DFT results

compound	symmetry	method	result
CaFe2O4-type strontium yttrium oxide	-	r²SCAN+rVV10	conventional cell volume (Z = 4) 404.9 Å³
PdSnSb2	Cmmm	HISS	volume of the conventional unit cell 193.5 Å³; number of atoms in the cell 8
monoclinic SrClI	No. 12	rev-vdW-DF2	unit cell volume 432.8 Å³; number of formula units Z 4
Zn4SO3	P-43m	LDA	volume of the unit cell (8 atoms) 104.3 Å³
CdSnGeO5	C2/c	HISS	volume of the unit cell (32 atoms) 404.9 Å³
monoclinic BiSbSeTe₂	No. 12	PET-OMAD-S+D3(BJ) (machine-learned potential)	unit cell volume 578.2 Å³; number of atoms in the cell 20
tetragonal yttrium lithium fluoride	-	r²SCAN+D4	unit cell volume 283.7 Å³; number of formula units Z 4
tetragonal Cd₂GeTe₄	No. 82	PBEsol	unit cell volume 447.3 Å³; number of formula units Z 2
CaIrO3-type aluminum oxide	No. 63	HSE06	cell volume V (20 atoms) 162.6 Å³; volume per atom 8.130 Å³
rhombohedral In₂SCl₃	No. 166	r²SCAN+rVV10	cell volume V (hexagonal axes) 938.9 Å³; number of formula units Z 6
monoclinic LaMoBO₆	No. 4	r2SCAN	conventional cell volume 694.4 Å³; number of formula units Z 6
ThC2	P3121	r²SCAN+rVV10	volume of the conventional unit cell 138.8 Å³; number of atoms in the cell 9